DFT results

| crystal | symmetry | system | experiment | functional | remark | result |
|---|---|---|---|---|---|---|
| Be2SnSiAs4 | I-4 | Si on Sn's site, in the growth that favours it most | - | r2SCAN with HSE06 band edges | - | ΔE<sub>f</sub>(q = 0) with the Fermi energy at the VBM 0.03 eV |
| RaNi<sub>2</sub>S<sub>4</sub> | P2<sub>1</sub>/m | - | - | r2SCAN + SOC | - | valence-band spin-splitting energy 0.00 meV; valence-band spin-splitting constant 0.00 eV Å; conduction-band spin splitting 0.00 meV; conduction-band spin-splitting coefficient α 0.00 eV Å |
| Al34(NH)4(NH2)N31 | Cm | N vacancy | - | the study of a defect in DD-RSH-CAM (on r2SCAN's structures) | - | donor level below the CBM (DD-RSH-CAM) 1.97 eV; defect acceptor ionization energy E<sub>A</sub> − E<sub>V</sub> from DD-RSH-CAM 3.91 eV; deepest defect level from the nearest band edge (DD-RSH-CAM) 2.08 eV |
| zircon-type TaBO<sub>4</sub>(110)/tetragonal SrTiN<sub>2</sub>(001) heterojunction | - | - | - | r2SCAN+rVV10 with HSE06 band edges | - | ΔE<sub>v</sub> (TaBO<sub>4</sub> relative to SrTiN<sub>2</sub>) -4.26 eV; ΔE<sub>c</sub> (TaBO<sub>4</sub> relative to SrTiN<sub>2</sub>) -0.882 eV |
| Cd<sub>5</sub>HgSe<sub>2</sub>Te<sub>4</sub> | C2 | - | - | r²SCAN | - | hole effective mass (harmonic mean over directions) 0.179 m_0; Γ-point frequency of the computational cell's topmost phonon branch 169.2 cm⁻¹; E<sub>mix</sub> (ref. Hg<sub>3</sub>SeTe<sub>2</sub> and Cd<sub>3</sub>SeTe<sub>2</sub>, both I-4m2) 5.503 meV per atom |
| rock-salt CdS | Fm-3m | +2.4% biaxial strain in the (111) plane | unstrained CdS (wurtzite, P63mc): band gap = 2.42 eV (at Γ) | r²SCAN | - | calculated bandgap energy 0.65 eV |
| cesium fluorosilicate | Fm-3m | (111) in-plane biaxial strain of +1% | - | sX-LDA | - | calculated lowest direct band-gap energy E<sub>dir</sub> 9.248 eV |
| La<sub>3</sub>CoSn<sub>2</sub> | Pnma | - | - | r²SCAN | - | 5d orbital population per La atom (occupied states) 2.1; normalized first moment of the occupied La 5d projected density of states about E<sub>F</sub> -1.72 eV; 4f orbital population per La atom (occupied states) 0.1; normalized first moment of the occupied La 4f projected density of states about E<sub>F</sub> -1.26 eV; 3d orbital population per Co atom (occupied states) 7.8; normalized first moment of the occupied Co 3d projected density of states about E<sub>F</sub> -2.01 eV |
| Li<sub>5</sub>NIBr | Imm2 | - | - | r²SCAN | - | absolute value of the nuclear quadrupole coupling constant of iodine 96.7 MHz; I NQR frequency ν<sub>NQR</sub> (highest line) 28.9 MHz; zz component of the Br electric-field-gradient tensor in its principal axis system -1.79 ×10²¹ V/m²; EFG asymmetry (Br) 0.46; absolute value of the nuclear quadrupole coupling constant of bromine 13.4 MHz; Br NQR frequency ν<sub>NQR</sub> (highest line) 6.91 MHz |
| NbZr<sub>3</sub>N<sub>4</sub> | Pmmm | at the lattice parameters of HfZr<sub>3</sub>N<sub>4</sub> | - | HSE | - | electronic density of states near the Fermi level (within about 0.2 eV) 0.322 states/eV per atom |
| Rb<sub>2</sub>Ba(CO<sub>3</sub>)<sub>2</sub> | R-3m | - | - | r²SCAN | - | band gap temperature coefficient near 300 K at fixed lattice (r2SCAN phonons) -1.195 meV/K |
| CaCu<sub>2</sub>O<sub>3</sub> | Pmmn | - | - | GGA-PBEsol | - | formation energy from the elements -1.41 eV/atom |
| skutterudite rhodium triantimonide | - | - | - | LDA | - | elastic constant C<sub>33</sub> 205 GPa; elastic constant C<sub>44</sub> 51.1 GPa; elastic constant C<sub>66</sub> 51.1 GPa |
| ThPd | Pnma | - | - | r²SCAN | metallic, and in good metals electrons carry most of the heat | K/μ 5.73; longitudinal sound velocity 3.37 km s⁻¹; shear wave velocity 1.27 km s⁻¹; mean sound velocity v<sub>m</sub> 1.44 km s⁻¹; θ<sub>D</sub> 148 K; κ<sub>ph</sub>,min 0.39 W m-1 K-1 |
| PrRb2Cl5 | #62 | - | - | r2SCAN+rVV10 | - | rigidity modulus 12.0 GPa; tensile modulus 30.4 GPa; Poisson ratio 0.27; density ρ 3.46 g/cm3; B 20.9 GPa; elastic anisotropy (universal index) 0.72 |
| ZnAl3GeN5 | Cm | - | - | r²SCAN | - | formation energy from the elements -1.06 eV/atom |
| KLaAg<sub>6</sub>Sc<sub>3</sub>SbO<sub>12</sub> | P312 | - | - | TASK | - | calculated bandgap energy 2.43 eV |
| K<sub>3</sub>RbAu<sub>2</sub>Sb<sub>2</sub> | Pm | - | - | MACE-MPA-0 (machine-learned potential) | - | lowest optical-branch frequency at the BZ center (negative for an imaginary mode) 26.60 cm⁻¹ |
| RuCo<sub>4</sub>Al<sub>2</sub>Si<sub>3</sub> | Amm2 | - | - | PBEsol+DMFT | - | largest long-lived d-shell local moment in the paramagnetic state 0.338 μ_B; largest instantaneous d-shell magnetic moment 1.371 μ_B; mass enhancement factor 1.534 |
| Ti3V3Sn2 | Pmm2 | - | - | r²SCAN | - | N(E<sub>F</sub>) 0.84 per eV per atom |
| RuScAu2O6 | #38 | - | - | r²SCAN | - | density ρ 7.85 g/cm3; atomization energy per atom 4.76 eV/atom; DOS(E<sub>F</sub>) 0.166 per eV per atom |
| Eu/BP(001) metal-semiconductor junction | - | - | - | r²SCAN | - | interfacial energy γ -1.89 J/m² |
| Sb<sub>2</sub>SiTe<sub>4</sub> | R-3m | 121Sb Mössbauer spectrum | - | r2SCAN+rVV10 | - | antimony isomer shift referenced to InSb -5.88 mm/s |
| Ba2SrMgSe2S2 | P2/m | 2 + 2 superlattice | - | HSE | - | mean atomic volume 29.1 Å³ per atom |
| pentalithium aluminate | Pmmn | - | - | HSE | - | formation energy from the elements -2.29 eV/atom |
| Ru<sub>2</sub>Al<sub>3</sub> | I4/mmm | - | - | r²SCAN | - | pressure coefficient of the highest-frequency mode 2.9 cm-1/GPa; Grüneisen parameter of the highest-frequency mode 1.34; smallest Gruneisen parameter of phonon modes at 50 cm-1 and above 1.34; elastic bulk modulus 194 GPa |
| In<sub>2</sub>Ga<sub>2</sub>SSe<sub>3</sub> | Pm | (001) in-plane biaxial strain of -1.2% | - | EV93 | - | calculated bandgap energy 1.50 eV |
| CIPS (CIPS) | Cc | free holes | - | HSE06 + SOC | - | (PF/τ)_max (300 K) 29 ×10¹⁰ W/(m K² s); (PF/τ)_max (600 K) 48 ×10¹⁰ W/(m K² s); (PF/τ)_max (900 K) 53 ×10¹⁰ W/(m K² s) |
| nickel phosphorus trisulfide | C2/m | - | - | revPBE+D3 | D3 may have made this false; in its own antiferromagnetic order | magnetization M 0.00 μ_B/atom |
| SrCaLaBiO6 | Pc | - | - | r²SCAN | - | K/μ 2.09; longitudinal sound velocity 5.53 km s⁻¹; shear wave velocity 2.99 km s⁻¹; mean sound velocity v<sub>m</sub> 3.34 km s⁻¹; θ<sub>D</sub> 404 K; κ<sub>ph</sub>,min 1.1 W m-1 K-1 |
| SrPt<sub>4</sub>Ge<sub>2</sub> | P4<sub>2</sub>/mnm | - | - | r²SCAN | - | absolute value of the nuclear quadrupole coupling constant of germanium 24.3 MHz; Ge NQR frequency ν<sub>NQR</sub> (highest line) 4.05 MHz |
| PaNbMoO<sub>6</sub> | P-31c | - | - | r2SCAN+U | - | energy separation to the next valence band of the same spin 0.18 eV |